half-Heusler ScPdSb (F-43m)
functional: r2SCAN
stiffness coefficient c11: 161 GPa
stiffness coefficient c12: 82.9 GPa
stiffness coefficient c44: 60.2 GPa

(103)-oriented Al2La3O7 surface (I4/mmm)
functional: r2SCAN+rVV10
E_vac − E_F: 2.07 eV

Bi14O34S5 (C2)
functional: r2SCAN
Bi 6s orbital occupancy per atom: 1.7
centroid of the occupied Bi 6s PDOS (E_VBM = 0): -10.06 eV
Bi 6p orbital occupancy per atom: 1.3
centroid of the occupied Bi 6p PDOS (E_VBM = 0): -5.34 eV
S 3p orbital occupancy per atom: 1.5
centroid of the occupied S 3p PDOS (E_VBM = 0): -7.50 eV

Sc3MgRu2 (P4/mmm), (100) surface, ending in 3 Sc over MgRu2
functional: r2SCAN
E_vac − E_F: 2.91 eV

Y2SbTe (R3m)
functional: r2SCAN+rVV10
unscreened plasma energy of the conduction electrons: 2.92 eV
lowest of the three principal unscreened plasma energies: 1.67 eV
first (lowest) plasmon energy: 15.26 eV
interband transition threshold: 0.71 eV
absorptance averaged over the solar spectrum in the opaque limit: 64 %
visible light transmittance of a 10 nm film: 50 %

Am2Ta2O7 (Fd-3m)
functional: r2SCAN
Am 6d orbital occupancy per atom: 1.0
americium 6d band centre (filled states only, Fermi level at zero): -6.28 eV
Am 5f orbital occupancy per atom: 6.7
americium 5f band centre (filled states only, Fermi level at zero): -0.78 eV
Ta 5d orbital occupancy per atom: 2.4
tantalum 5d band centre (filled states only, Fermi level at zero): -7.52 eV

Ba6PtIn2O (Fm-3m)
functional: r2SCAN
ε_2 at 3 eV excluding the intraband (Drude) term: 5.6
ε_2 at 5 eV excluding the intraband (Drude) term: 3.0

Mg2Al17 (R-3m)
functional: r2SCAN
ε_2 at 0.5 eV excluding the intraband (Drude) term: 259
ε_2 at 0.75 eV excluding the intraband (Drude) term: 124
ε_2 at 1 eV excluding the intraband (Drude) term: 78
ε_2 at 1.25 eV excluding the intraband (Drude) term: 57
ε_2 at 1.5 eV excluding the intraband (Drude) term: 42
ε_2 at 2 eV excluding the intraband (Drude) term: 23

Rh2MnNa3Se6 (C2/m)
functional: r2SCAN
μ_Mn: 3.95 μB

CdCe2Rb3S6 (C2/m)
functional: HSE06
computed minimum vertical gap between the valence and conduction bands: 0.32 eV

I-WCu2S4, p-type conduction
functional: HSE06 with spin–orbit coupling
Seebeck coefficient α for a doping density of 1e+18/cm³ at 900 K: 754 μV/K
Seebeck coefficient α for a doping density of 1e+19/cm³ at 900 K: 556 μV/K
Seebeck coefficient α for a doping density of 1e+20/cm³ at 900 K: 360 μV/K
Seebeck coefficient α for a doping density of 1e+21/cm³ at 900 K: 177 μV/K

Fm-3m TbTe(100) on Pn-3m Ag2O(100)
functional: r2SCAN+rVV10
shortest nearest-neighbor distance across the interface: 2.03 angstrom

(102)-oriented FeTiSi surface (Amm2), FeSi termination above Ti
functional: r2SCAN
E_vac − E_F: 4.49 eV

AgLaCaTe3 (P21/m), calcium on the lanthanum site (Ca_La)
functional: HSE06
charge-state transition level (0/-1) referenced to the VBM: 0.03 eV
charge-state transition level (0/-1) under the CBM: 1.22 eV

Zn3Se2Te (P3m1)
functional: r2SCAN
ΔH_f: -0.73 eV/atom

KPO3NH3 (P21/c)
functional: r2SCAN
principal component of the electric field gradient at the potassium site: -0.83 ×10²¹ V/m²
EFG asymmetry parameter η at the K site: 1
size of the K NMR quadrupolar coupling C_Q: 1.21 MHz
K NQR frequency ν_NQR (highest line): 0.700 MHz
principal component of the electric field gradient at the phosphorus site: 7.49 ×10²¹ V/m²
EFG asymmetry parameter η at the P site: 0.02

Ga2AlNP2 (P3m1), +3% biaxial strain in the (0001) plane
functional: PET-OMAD-S+D3(BJ) (machine-learned potential)
ΔE vs. the undeformed cell: 17.36 meV atom⁻¹
mean in-plane normal stress in the tension-positive convention: 5.392 GPa

Be3ZnTe4 (P-43m)
functional: r2SCAN
remark: without LO-TO splitting
highest optical phonon frequency at Γ: 492 1/cm

AlLu3O6 (Cmc21)
functional: HSE06
computed minimum vertical gap between the valence and conduction bands: 5.89 eV
bandgap calculated with spin–orbit coupling (SOC): 5.71 eV

Ir2RuCr (Pmm2)
functional: r2SCAN
mean Cr spin magnetic moment including the spin polarization it induces: 1.31 μB

zircon-type ScAsO4
functional: r2SCAN
stiffness coefficient c11: 271 GPa
stiffness coefficient c12: 60.4 GPa
stiffness coefficient c13: 117 GPa
stiffness coefficient c33: 367 GPa
stiffness coefficient c44: 86.8 GPa
stiffness coefficient c66: 36.4 GPa

CsCl2F (P4/mmm)
functional: r2SCAN+rVV10
energy above the convex hull: 12 meV atom⁻¹
cohesion energy: 2.69 eV/atom
crystallographic density D_x: 3.14 g/cm3

Ni2Ge (P63/mmc), molybdenum dopant on a germanium site (Mo_Ge), 1 of 12 replaced
functional: PBEsol
electronic density of states near the Fermi level (within about 0.4 eV): 0.616 states/eV per atom

Ni3In2Se2 (R-3m)
functional: r2SCAN
reflectance at a wavelength of 450 nm: 42 %
reflectance at a wavelength of 550 nm: 46 %
reflectance at a wavelength of 633 nm: 44 %
reflectance at a wavelength of 650 nm: 43 %